First-principles data

Cs2NaScP2 (No. 72), at 300 K / r2SCAN+rVV10 / grain-interior phonon thermal conductivity parallel to a at 100 nm grain size 1.3 W/(m·K) / b-axis lattice thermal conductivity of a single 100 nm grain 0.69 W/(m·K) / phonon thermal conductivity in the c direction inside one 100 nm grain 2.1 W/(m·K)
C22H32CdN12O10 (No. 2) / r2SCAN+rVV10 shifted to the HSE06 gap / long-wavelength refractive index 1.75 / electronic contribution to the dielectric constant 3.06 / n(589 nm) 1.79 / long-wavelength Δn 0.409 / birefringence Δn at 589 nm 0.464 / Abbe number Vd 22
Hf5Ga2C3 (No. 166) / DFT (PBEsol) / calculated E_gap 0.00 eV
La3ONS2 (No. 12), P at the S position (PS), site 4i at 0.37 0 0.52, in the growth that favours it most / r2SCAN with HSE06 band edges (remark: further charges may be stable) / E_form at the VBM (q = -1) 2.55 eV
Fr2LiGdI6 (Fm-3m) / r2SCAN+rVV10 / principal EFG component Vzz at the Fr site 0.00 ×10²¹ V/m² / principal EFG component Vzz at the Li site 0.00 ×10²¹ V/m² / principal EFG component Vzz at the Gd site 0.00 ×10²¹ V/m² / principal EFG component Vzz at the I site 15.0 ×10²¹ V/m² / EFG asymmetry (I) 0.00 / absolute value of the nuclear quadrupole coupling constant of iodine 249 MHz
CrCo4Ga3 (No. 123), at 12 GPa / PBEsol+DMFT / long-time d-shell moment in the paramagnet (maximum over sites) 1.568 μB / instantaneous d-shell moment (maximum over sites) 2.462 μB / quasiparticle mass enhancement factor m*/mb 2.173
TiPd6Hg (No. 123) / DFT (r2SCAN) / V/N 15.5 Å3/atom
NbV2Al (Fm-3m), at 600 K / DFT (r2SCAN) / lattice thermal conductivity (kL) 28 W/(m·K) / monoisotopic lattice thermal conductivity 28 W/(m·K) / phonon thermal conductivity for a grain size of 100 nm 20 W/(m·K) / lattice thermal diffusivity αL 11 mm²/s / CV per unit volume 2.60 MJ/(m³ K) / heat-capacity-weighted mean anharmonic linewidth relative to frequency (%) 0.59
Ag7SiF12 (No. 148) / DFT (r2SCAN) / minimum silicon–fluorine bond distance d_min 1.70 angstrom / minimum silver–fluorine bond distance d_min 2.18 angstrom
SrCa5 (No. 8) / DFT (r2SCAN) / density ρ 1.75 g/cc
Ca5Sn2As6 (No. 55), Sn vacancy defect (VSn), in the growth that favours it most / r2SCAN+rVV10 with HSE06 band edges / E_form at the VBM (q = -4) 4.36 eV
InAl2P3 (No. 9) / DFT (r2SCAN) / hydrogenic donor binding energy 49.6 meV / effective Bohr radius of a hydrogenic donor 13.6 angstrom / ε_static (point-charge screening) 10.5
K2Mg(CO3)2·4H2O (No. 14) / r2SCAN+rVV10 / minimum hydrogen–oxygen bond distance d_min 0.98 angstrom / minimum carbon–oxygen bond distance d_min 1.28 angstrom / minimum magnesium–oxygen bond distance d_min 2.05 angstrom / minimum potassium–oxygen bond distance d_min 2.68 angstrom
P42/mnm MgF2(110) on 4H SiC(10-10) / r2SCAN+rVV10 / work of separation 0.712 J/m2 / shortest interatomic distance across the interface 1.72 angstrom / interface dipole potential -0.757 eV
zeta′-Au5Sn / DFT (r2SCAN) / superconducting gap Δ 0.13 meV / λL 37 nm / coherence length in the superconducting state 1100 nm / renormalized Sommerfeld coefficient γ0(1 + λep) 6.1 mJ/(K² mol of formula units) / N(EF) for both spins 0.27 per eV per atom / intraband plasma frequency Ωp 6.6 eV
ZrSnTe (No. 129), dilute Ru impurity / DFT (r2SCAN) (remark: it replaces Sn; with a chemical potential of -0.2 eV for the replaced atom) / solution enthalpy referenced to the pure solute element 0.52 eV
CdZn2O3 (No. 9), N at the O position (NO) (site 1 of 3), 1 in 18 / hybrid DFT (HSE06) / calculated largest gap near EF 1.410 eV / calculated energy gap between occupied and unoccupied states 1.410 eV / net μ_spin per cell 1 μB / maximum atom-resolved spin moment 0.590 μB
KHgRuBr6 (No. 149) / r2SCAN+rVV10 / energy above the convex hull 54 meV atom⁻¹ / cohesive energy 2.67 eV atom⁻¹ / density ρ 4.74 g/cc / SOC-corrected formation energy -0.753 eV atom⁻¹
Ca2Ir3As4 (P4mm), on the lattice of Ca2Co3As4 / DFT-LDA / average DOS within approximately ±0.2 eV of the Fermi level 0.392 states/eV per atom
Nb2TiMo (Fm-3m) / hybrid DFT (HSE06) / bulk modulus B 187 GPa
orthorhombic Ag8GeS6, Fe at the Ge position (FeGe) / r2SCAN with HSE06 band edges (remark: further charges may be stable) / zero-phonon line (ZPL) for electron capture at q = 0 0.84 eV / Franck–Condon relaxation energy on electron trapping by the 0 charge state 0.18 eV / ⟨ħω⟩ (e⁻ capture, initial q = 0) 27 meV / classical NMP barrier (e⁻ capture, initial charge state 0) 0.61 eV / luminescence band maximum for radiative capture of an electron by the defect with charge 0 0.66 eV / emission FWHM at 300 K for electron capture in charge state 0 0.24 eV
Sc2MnCo3 (P63/mmc) / DFT (r2SCAN) / net spin moment 1.06 μB per atom
CrMoSiO6 (No. 102), at 600 K / r2SCAN+U / frequency at which the normalised accumulated lattice thermal conductivity reaches 50% 103 cm^-1 / frequency at which the normalised accumulated lattice thermal conductivity reaches 90% 272 cm^-1
La3PS2 (No. 71) / r2SCAN+rVV10 / bulk modulus B 84 GPa
C22H14F2 (P-1) / r2SCAN+rVV10 shifted to the HSE06 gap / refractive index at 589 nm nearly normal to the ac plane 1.70 / refractive index at 589 nm in a direction 4° from the a axis 2.00 / n(589 nm, E ⊥ ab) 2.09
sinoite (disilicon dinitride oxide) / the Bethe-Salpeter equation for an X-ray absorption spectrum (on r2SCAN's bands) / Bethe–Salpeter O 1s photoabsorption cross section at the lowest-energy peak 3.05 Mb
AlCrRhO6 (P42nm) / DFT (r2SCAN) / spin polarization at the Fermi level 100 %
MgZn3Se4 (P-43m), Li on Zn's site / r2SCAN with HSE06 band edges (remark: further charges may be stable) / number of unpaired electrons in the 0 charge state 1 / number of unpaired electrons in the -1 charge state 0.00
Pb3ZrF10 (No. 63) / r2SCAN shifted to the HSE06 gap / direct optical absorption onset E_onset at 1 μm⁻¹ 6.26 eV / calculated absorption threshold measured from the band-gap energy 0.12 eV / direct optical absorption onset E_onset at 10 μm⁻¹ 6.50 eV / absorption coefficient at 589 nm from direct transitions 0.00 per μm / photovoltaic efficiency limit of a 0.5 μm film from direct optical transitions 0.0 %
NiAuF6 (C2/c) / r2SCAN+U / net spin moment 0.12 μB per atom
WC-type MoP(10-10) on an orthorhombic Sb2S3(100) substrate / r2SCAN+rVV10 / shortest interatomic distance across the interface 2.20 angstrom / interface dipole potential 0.945 eV
CrPt2Cd (No. 123) / PBEsol+DMFT / long-time d-shell moment in the paramagnet (maximum over sites) 3.457 μB / instantaneous d-shell moment (maximum over sites) 3.710 μB